Simulation summary

Crystal; Method; Result
Ti2C(110)/RbI(110) interface; r²SCAN+rVV10; shortest interatomic distance across the interface 2.81 Å
PtSn2(111)/cubic HfO2(111) interface; r²SCAN+rVV10; "shortest interatomic distance across the interface 2.18 Å; dipole potential step across the interface 0.20 eV"
C2/m MgV2O6(001) on P3221 SiO2(01-11); r²SCAN+rVV10; shortest interatomic distance across the interface 1.63 Å
TaP(101)/YPO4(100) interface; r²SCAN+rVV10; "shortest interatomic distance across the interface 2.16 Å; dipole potential step across the interface 0.591 eV"